Calculated properties

crystal & space group & functional & remark & ΔE$_{mix}$ vs. P4/mmm Ba$_2$Ti$_2$O$_5$ and P4/mmm Eu$_2$Ti$_2$O$_5$ [meV per atom] \\
\hline
BaEu$_3$Ti$_4$O$_{10}$ (barium europium titanium oxide) & I4/mmm & HSEsol & doubtful: it includes the strain energy of another functional's geometry & 22.74 \\